First-principles data

## FeHgCs2Br6 in I4/mmm
r2SCAN+U+rVV10 results
magnetic moment on the iron atom: 3.60 μ_B